Simulation summary

## strontium manganese copper antimonide (Sr3Mn2Cu2Sb4) (space group P-3m1)
r2SCAN+rVV10 results
ΔHf: -0.75 eV per atom

## lanthanum indium oxide (La3InO6) (space group Cmc21)
r2SCAN results
spontaneous polarisation: 27.0 μC/cm²
upper bound on the polarization switching barrier: 119 meV atom⁻¹
upper bound on the polar well depth: 119 meV atom⁻¹
ideal polarisation reversal field (upper limit): 112 MV/cm
energy difference ΔE (non-polar reference minus polar structure): 119 meV atom⁻¹

## CdAgBi intermetallic (space group P63mc), using the SrAgBi cell parameters
HSE06 results
computed bandgap energy: 0.00 eV

## lithium samarium copper phosphide (LiSmCu2P2) (space group P-3m1), neutral lithium vacancy, Li-rich
r2SCAN results
energy of formation with atoms fixed at their unrelaxed positions: 1.19 eV
net magnetic moment change without the 4f contribution: 0.0 Bohr magnetons

## Sr3Ca2Al5Sn intermetallic (space group P-6m2)
revTPSS results
remark: doubtful: it includes the strain energy of another functional's geometry
ΔHf: -0.35 eV per atom

## NiTi(PO4)2 (space group R3)
r2SCAN+U results
ΔHf: -2.51 eV per atom

## calcite-type AlBO3, temperature: 300
Boltzmann equation in r2SCAN results
direction-averaged lattice contribution to the thermal conductivity at room temperature from Boltzmann transport theory at the r2SCAN level: 45.07 W/mK
minimum over directions of the lattice thermal conductivity κl at room temperature from r2SCAN Boltzmann transport: 43.07 W/mK
κL anisotropy (max/min) at room temperature from the r²SCAN phonon BTE: 1.07
⟨Γ/ω⟩ (phonon BTE, r2SCAN, 300 K): 0.54 %
relative coherence contribution to the lattice thermal conductivity at room temperature (BTE, r2SCAN): 0.99 %

## Ti5Ru4Ga (space group P4/mmm)
r2SCAN results
number of electrons in occupied 3d states per Ti atom: 2.8
occupied Ti 3d band center relative to the Fermi level: -2.78 eV
number of electrons in occupied 4d states per Ru atom: 7.4
occupied Ru 4d band center relative to the Fermi level: -3.30 eV
number of electrons in occupied 4s states per Ga atom: 1.2
occupied Ga 4s band center relative to the Fermi level: -7.53 eV

## Rb6TlMnO6 (space group P21)
r2SCAN+U results
density ρ: 4.76 g/cm^3

## MnFe2Sn3 (space group Cmmm)
r2SCAN results
phonon free energy Fph(50 K): 29 meV atom⁻¹
phonon free energy Fph(100 K): 25 meV atom⁻¹
phonon free energy Fph(200 K): 5 meV atom⁻¹
phonon free energy Fph(298 K): -26 meV atom⁻¹
phonon free energy Fph(600 K): -164 meV atom⁻¹
phonon free energy Fph(1000 K): -406 meV atom⁻¹

## Mn2Ti3GeO12 (space group Cmmm)
r2SCAN+U results
computed bandgap energy: 1.38 eV

## Cu2O(110) on top of ZnSnSb2(100)
r2SCAN+rVV10 results
W_sep: 0.858 J m⁻²
minimum distance across the interface d_min: 2.39 angstrom
interface dipole: 0.286 eV

## titanium iron ruthenium silicide (TiFeRuSi) (space group F-43m)
r2SCAN results
electron effective mass: 0.92 mₑ

## BaZnSbF7 (space group P21/c)
r2SCAN results
energy above hull (E_hull): 54 meV atom⁻¹
atomisation energy per atom: 4.24 eV per atom
density ρ: 5.18 g/cm^3
DFT+SOC formation energy: -3.011 eV per atom

## Fe2NiAl4 (space group I4/mmm)
r2SCAN results
average Bader volume per Fe atom: 21.0 Å³
average Bader volume per Ni atom: 19.2 Å³
average Bader volume per Al atom: 8.3 Å³

## Y2Au2In intermetallic (space group P4/mbm)
r2SCAN results
computed bandgap energy: 0.00 eV

## lead hafnium niobium oxide (Pb2HfNbO6) (space group Fm-3m)
r2SCAN results
electronic density of states near the Fermi level (within about 0.4 eV): 0.380 states/eV per atom
highest Γ-point phonon frequency of the simulation cell: 799.8 cm^-1

## cubic CdS(110) on top of Rb2O(110), lattice match 3
r2SCAN+rVV10 results
W_sep: 0.895 J m⁻²
minimum distance across the interface d_min: 2.07 angstrom
interface dipole: 2.18 eV

## Pb2PoS (space group R-3m)
r2SCAN + spin-orbit coupling results
Eg (r2SCAN+SOC): 0.00 eV

## Cd2OS (space group Pnma), neutral cadmium vacancy (4-fold site), calculated in a cell of 32 atoms
r2SCAN results
maximum host-atom displacement: 0.728 angstrom

## Rb2BrF7 (space group C2/c)
r2SCAN results
computed bandgap energy: 4.01 eV

## PdCoO2(01-12) on top of Pd3Te2(110)
r2SCAN+rVV10 results
W_sep: 1.26 J m⁻²
minimum distance across the interface d_min: 2.12 angstrom
work function difference (PdCoO2 minus Pd3Te2): 0.05 eV

## Ba8PN2 (space group C2/m)
r2SCAN+rVV10 results
stiffness matrix element C44: 2.6 GPa
stiffness matrix element C55: 5.0 GPa
stiffness matrix element C66: 3.9 GPa
stiffness matrix element C15: -0.5 GPa
stiffness matrix element C25: 1.2 GPa
stiffness matrix element C35: -0.4 GPa

## Ti4Nb2Mo intermetallic (space group P-1)
r2SCAN results
remark: metallic, and in good metals electrons carry most of the heat
bulk modulus divided by modulus of rigidity: 3.48
longitudinal acoustic velocity: 5.44 km s⁻¹
transverse speed of sound: 2.48 km s⁻¹
mean acoustic wave velocity: 2.79 km s⁻¹
Debye temperature: 323 K
minimum lattice thermal conductivity κ_min: 0.87 W/mK